Task: estimate the r2SCAN result for SrRh3Cu2 in P6/mmm.
Answer: plasma frequency 3.65 eV, rms Fermi velocity 3.93 ×10⁵ m/s, resistivity times mean free path 15.9 ×10⁻¹⁶ Ω m², lowest plasma frequency 2.64 eV, highest plasma frequency 4.06 eV and resistivity times mean free path along best axis 13.3 ×10⁻¹⁶ Ω m²

Task: estimate the r2SCAN result for Ag12AlSn3 in P4/mmm.
Answer: volume 18.3 Å³/atom

Q: What does r2SCAN+rVV10 give for Cs2CdBr3Cl in Immm?
A: The field gradient Vzz (Cs) is -0.40 ×10²¹ V/m², the field gradient's asymmetry (Cs) is 0.86, the quadrupole coupling size (Cs) is 0.033 MHz, the highest NQR line (Cs) is 0.007 MHz, the field gradient Vzz (Cd) is -3.41 ×10²¹ V/m² and the field gradient's asymmetry (Cd) is 0.10.

Task: estimate the r2SCAN+rVV10, against HSE06's band edges result for V on Bi's site in BiS2 in C2/m.
Answer: defect's donor level, below the conduction-band bottom 1.55 eV, defect's acceptor level, above the valence-band top 0.89 eV and defect's deepest level, from the nearer band edge 0.80 eV

Q: What does LDA give for a neutral Sc vacancy (5-fold site) in Sc7As2Te2 in Imm2 (33-atom cell) (remark: doubtful: the average over energy may be far from the value at the Fermi level itself, and can even change the other way)?
A: The density of states within about 0.4 eV of the Fermi level is 1.050 states/eV per atom.

Task: estimate the r2SCAN+rVV10 result for Ag2HgSI2 in Cmc21.
Answer: percent change of axes for 1 percent of volume (a) 0.12, percent change of axes for 1 percent of volume (b) 0.52 and percent change of axes for 1 percent of volume (c) 0.36

Task: estimate the r2SCAN result for BaGaB4O8(OH)·H2O in P-1.
Answer: mean Bader charge (Ba) 1.71 e, mean Bader charge (Ga) 2.03 e, mean Bader charge (H) 0.63 e, mean Bader charge (B) 2.42 e and mean Bader charge (O) -1.53 e

Task: estimate the r2SCAN result for La2Mg4RuAg in Amm2.
Answer: electrons per atom (filled shells, Ag 4d) 9.8 and band centre from the Fermi level (filled shells, Ag 4d) -5.49 eV

Q: What does r2SCAN give for YScNb2Ge2 in P4mm?
A: The reflectance (450 nm) is 53 %, the reflectance (550 nm) is 50 %, the reflectance (633 nm) is 49 % and the reflectance (650 nm) is 49 %.

Q: What does r2SCAN give for DyCoSi2 in Cmcm?
A: The shear modulus is 66.3 GPa, the Young's modulus is 171 GPa, the Poisson ratio is 0.29, the density is 7.21 g/cm³, the hydrostatic bulk modulus is 134 GPa and the universal anisotropy index is 0.19.

Task: estimate the HSE06 result for C6H14CuN2O6 in P21.
Answer: sizes of the largest moments within atomic spheres (Cu) 0.72 μB

Q: What does PBEsol give for SrNi2Si2 in I4/mmm ((001)-plane biaxial strain: -2.4%)?
A: The volume is 15.8 Å³/atom.

Q: What does r2SCAN+rVV10 give for Y4Te3Se2S2 in C2/m?
A: The formation energy is -1.91 eV/atom.

Task: estimate the r2SCAN+DMFT at 600 K with a fixed double counting result for Fe4AlGeSi3 in P4mm (double counting: fixed, bands: r2scan, kelvin: 600).
Answer: magnetic ions' share of the states at the poorer edge of the gap by DMFT, taken as 0 if there is no gap or a wide band sets it 0.00 %

Q: What does Boltzmann equation in r2SCAN, with Li's mass set to 23 give for LiSi2N3 in Cmc21 (temperature: 300, mass of: Li, mass: 23.0)?
A: The share of the lattice thermal conductivity that is tunnelling between modes at 300 K by the Boltzmann equation in r2SCAN, with one element's mass changed is 1.44 %, the share of the heat-carrying phonons' scattering that is by four-phonon collisions at 300 K by the Boltzmann equation in r2SCAN, with one element's mass changed is 6.8 %, the free path beyond which half of the heat is carried at 300 K by the Boltzmann equation in r2SCAN, with one element's mass changed is 187.5 nm, the lattice thermal conductivity along a at 300 K by the Boltzmann equation in r2SCAN, with one element's mass changed is 26.09 W/(m K), the lattice thermal conductivity along b at 300 K by the Boltzmann equation in r2SCAN, with one element's mass changed is 31.98 W/(m K) and the lattice thermal conductivity along c at 300 K by the Boltzmann equation in r2SCAN, with one element's mass changed is 33.30 W/(m K).

Task: estimate the HISS result for TaNbPt2Au8 in C2/m.
Answer: volume 16.9 Å³/atom

Q: What does r2SCAN shifted to the HSE06 gap give for YAgS2 in Imma?
A: The calculated onset above band gap is 1.47 eV, the onset of direct absorption at 10 per μm is 3.51 eV, the direct absorption at 589 nm is 0.00 per μm and the efficiency of an ideal solar cell 0.5 μm thick by direct absorption is 1.2 %.

Task: estimate the HSE06 result for Ba2SrWO6 in C2/m.
Answer: calculated smallest direct gap 4.476 eV

Q: What does r2SCAN give for Pd2AuZn6 in P-62m?
A: The states at Fermi level with spin-orbit coupling is 0.29 per eV per atom.

Task: estimate the r2SCAN+U result for BiMnO3 in C2/c (at T = 300 K).
Answer: cubic forces at classical thermal displacements percent of harmonic 16, four phonon percent of heat carrying phonons scattering 14 and tunnelling percent of conductivity 21

Task: estimate the HSE06 + spin-orbit coupling result for p-type carriers in Cs(NH3)NH2 in Pnma (remark: The holes are so heavy that they may hop rather than move in bands, which the calculation assumes).
Answer: highest power factor over relaxation time (300 K) 13 ×10¹⁰ W/(m K² s), highest power factor over relaxation time (600 K) 16 ×10¹⁰ W/(m K² s) and highest power factor over relaxation time (900 K) 15 ×10¹⁰ W/(m K² s)

Q: What does r2SCAN give for Ba8In3 in Pm-3m?
A: The states at the Fermi level per eV per atom of its element (Ba 5d) is 0.41, the states at the Fermi level per eV per atom of its element (In 5s) is 0.038 and the states at the Fermi level per eV per atom of its element (In 5p) is 0.93.

Q: What does r2SCAN+rVV10 give for C24H48N2O2 in P-1?
A: The energy above hull is 99 meV/atom, the cohesive energy is 4.30 eV/atom and the density is 1.19 g/cm³.

Q: What does r2SCAN give for Ru3P2 in P-3m1?
A: The mean Bader basin volume (Ru) is 14.6 Å³ and the mean Bader basin volume (P) is 12.5 Å³.